Compound & Space group & Method & Remark & Result \\
\hline
MgTi2O4 spinel & Fd-3m & PBE & - & cell volume V 624.4 Å³; number of formula units Z 8; volume per atom 11.15 Å³ \\
TmTa4Mn8 & I4/mmm & PBE & - & cell volume V (26 atoms) 377.5 Å³ \\
UPd2Ge2 & I4/mmm & PBEsol & not the ground state & cell volume V 175.5 Å³; number of atoms in the cell 10 \\
La2PtCu3 & Fmmm & r2SCAN & - & cell volume V (48 atoms) 1012 Å³ \\
Cd3Be2SSe4 & R3m & vdW-DF3-opt1 & - & cell volume V (hexagonal axes, Z = 3) 691.0 Å³ \\
LaCuO2 & P63/mmc & SevenNet-0 (machine-learned potential) & - & cell volume V 146.4 Å³; number of formula units Z 2 \\
MgAlBO4 & Pnma & r2SCAN & - & cell volume V (28 atoms) 242.2 Å³ \\
GaNbO4 & Pnc2 & PET-OMAD-S (machine-learned potential) & - & cell volume V (Z = 2) 127.6 Å³; volume per atom 10.63 Å³ \\
LaAu11Sn & C2/m & r2SCAN & - & cell volume V (Z = 2) 514.0 Å³ \\
IrPtO4 & Cmmm & vdW-DF & - & cell volume V 137.6 Å³; number of formula units Z 2 \\
MgTaC2 & R-3m & r2SCAN & - & cell volume V (hexagonal axes, Z = 3) 138.8 Å³ \\
Cd3TiRh4 & P4/mmm & r2SCAN+D3(BJ)-ATM & - & cell volume V (Z = 1) 125.1 Å³ \\
HgUBr3 & R-3 & r2SCAN+rVV10 & - & cell volume V (hexagonal axes) 1096 Å³; number of formula units Z 6; volume per atom 36.52 Å³ \\
Pt2Pd6AsP & Cm & PET-MAD-S 1.6 (machine-learned potential) & - & cell volume V 312.6 Å³; number of formula units Z 2; volume per atom 15.63 Å³ \\
Hf3TaSe6Te2 & P2/m & rVV10 & - & cell volume V (Z = 1) 316.6 Å³ \\
Cs3Pu3SbS8 & R-3m & r2SCAN+rVV10 & - & cell volume V (hexagonal axes, 45 atoms) 1401 Å³; volume per atom 31.13 Å³ \\
GaBNSb & P3m1 & r2SCAN+rVV10 & - & cell volume V (4 atoms) 65.08 Å³ \\
LaIn2 & Fd-3m & optB88-vdW & - & cell volume V 668.5 Å³; number of atoms in the cell 24 \\
lanthanum copper oxysulfide (LaCuOS) & P4/nmm & r2SCAN & - & cell volume V 135.9 Å³; number of formula units Z 2 \\
Ta2W3VC6 & Cm & PET-MAD-S 1.6 (machine-learned potential) & - & cell volume V 255.0 Å³; number of atoms in the cell 24; volume per atom 10.62 Å³ \\
Ba2TiVO6 & P4/mmm & r2SCAN & - & cell volume V 124.9 Å³; number of formula units Z 1; volume per atom 12.49 Å³ \\
PtGeSi & F-43m & r2SCAN & - & cell volume V (Z = 4) 204.8 Å³ \\
SrMgAuSiGe & C2221 & r2SCAN+SOC & - & cell volume V 419.6 Å³; number of atoms in the cell 20; volume per atom 20.98 Å³ \\
MnHfO3 & R3c & PBE & - & cell volume V (hexagonal axes) 363.3 Å³; number of formula units Z 6 \\
Zr6TcAs2 & P-62m & r2SCAN & - & cell volume V (Z = 1) 179.5 Å³ \\
Hg2Zn2S2TeSe & Cm & PET-MAD-S 1.6+D3(BJ) (machine-learned potential) & - & cell volume V 401.5 Å³; number of formula units Z 2; volume per atom 25.09 Å³ \\
Ti2RhGa8 & P4/mmm & r2SCAN & - & cell volume V 173.1 Å³; number of formula units Z 1 \\
BaNi3Ag2 & P6/mmm & r2SCAN & - & cell volume V (Z = 1) 106.5 Å³; volume per atom 17.76 Å³ \\
IrPtNiSi3 & R3m & r2SCAN+rVV10 & - & cell volume V (hexagonal axes, 18 atoms) 265.2 Å³ \\
BiSb3Se2Te4 & R3m & PET-OMat-S+D3(BJ) (machine-learned potential) & - & cell volume V (hexagonal axes, 30 atoms) 913.8 Å³ \\
WCo2Al & P4/mmm & r2SCAN & - & cell volume V 47.98 Å³; number of formula units Z 1 \\
BaAl2 & Fd-3m & r2SCAN & - & cell volume V 616.2 Å³; number of formula units Z 8 \\